Crystal; Space group; Case; Theory; Remark; Result
zirconium dioxide; P42/nmc; vanadium-on-zirconium substitution; DD-RSH-CAM; -; "zero-phonon line energy E_ZPL for capture of an electron by the defect with charge 0 3.68 eV; reorganisation energy λ for electron capture by a centre of charge 0 1.53 eV; ⟨ħω⟩ (e⁻ capture, initial q = 0) 76 meV; lower bound on the Huang–Rhys factor S for electron capture in charge state 0 20.0; classical ΔE_b for nonradiative electron capture at charge 0 0.76 eV; PL peak position for radiative electron capture by the 0 charge state 2.16 eV"
Er2HfS5; Pnma; Zr on Er's site; r2SCAN with HSE06 band edges; further charges may be stable; "ZPL for capture of a valence-band hole (initial charge state 0) 1.61 eV; Franck–Condon shift for hole capture at charge 0 0.23 eV; average phonon energy for hole capture in charge state 0 29 meV; lower bound on the HR factor for hole capture at charge 0 7.7; ΔE_b (classical, nonradiative hole capture, q = 0) 2.08 eV; peak photon energy emitted if hole capture by the 0 charge state is radiative 1.38 eV"
calcium scandate; Cmcm; vacancy on the oxygen sublattice (V_O), site 4c at 0 0.45 0.25; r2SCAN with HSE06 band edges; further charges may be stable; "ZPL for capture of a valence-band hole (initial charge state +1) 2.98 eV; Franck–Condon shift for hole capture at charge +1 0.89 eV; average phonon energy for hole capture in charge state +1 56 meV; lower bound on the HR factor for hole capture at charge +1 15.9; ΔE_b (classical, nonradiative hole capture, q = +1) 1.23 eV; peak photon energy emitted if hole capture by the +1 charge state is radiative 2.09 eV"
zinc selenite; Pnma; interstitial zinc (Zn_i); r2SCAN with HSE06 band edges; further charges may be stable; "ZPL for capture of a valence-band hole (initial charge state +1) 2.73 eV; Franck–Condon shift for hole capture at charge +1 1.06 eV; peak photon energy emitted if hole capture by the +1 charge state is radiative 1.67 eV; luminescence band width at room temperature for capture of a hole by the defect with charge +1 0.64 eV"
Li4WO5; P-1; tantalum-on-tungsten substitution (Ta_W); r2SCAN with HSE06 band edges; -; "zero-phonon line energy E_ZPL for capture of an electron by the defect with charge 0 3.58 eV; reorganisation energy λ for electron capture by a centre of charge 0 1.45 eV; ⟨ħω⟩ (e⁻ capture, initial q = 0) 60 meV; lower bound on the Huang–Rhys factor S for electron capture in charge state 0 24.4; classical ΔE_b for nonradiative electron capture at charge 0 0.78 eV; PL peak position for radiative electron capture by the 0 charge state 2.12 eV"
LaAsO4; I41/a; Si on As's site; r2SCAN with HSE06 band edges; -; "zero-phonon line energy E_ZPL for capture of an electron by the defect with charge 0 4.59 eV; reorganisation energy λ for electron capture by a centre of charge 0 1.31 eV; ⟨ħω⟩ (e⁻ capture, initial q = 0) 59 meV; lower bound on the Huang–Rhys factor S for electron capture in charge state 0 22.2; classical ΔE_b for nonradiative electron capture at charge 0 2.05 eV; PL peak position for radiative electron capture by the 0 charge state 3.28 eV"
Rb3Ac2BiS6; C2/m; Ba on Rb's site, site 4g at 0 0.33 0; r2SCAN+rVV10 with HSE06 band edges; further charges may be stable; "ZPL for capture of a valence-band hole (initial charge state -1) 2.94 eV; Franck–Condon shift for hole capture at charge -1 0.72 eV; average phonon energy for hole capture in charge state -1 17 meV; lower bound on the HR factor for hole capture at charge -1 41.5; ΔE_b (classical, nonradiative hole capture, q = -1) 1.73 eV; peak photon energy emitted if hole capture by the -1 charge state is radiative 2.23 eV"
PtP2S6; C2; oxygen-on-sulfur substitution (O_S), site 4c at 0.24 -0.0 0.76; r2SCAN+rVV10 with HSE06 band edges; -; "ZPL for capture of a valence-band hole (initial charge state -1) 1.49 eV; Franck–Condon shift for hole capture at charge -1 0.48 eV; average phonon energy for hole capture in charge state -1 22 meV; lower bound on the HR factor for hole capture at charge -1 21.6; ΔE_b (classical, nonradiative hole capture, q = -1) 0.54 eV; peak photon energy emitted if hole capture by the -1 charge state is radiative 1.02 eV"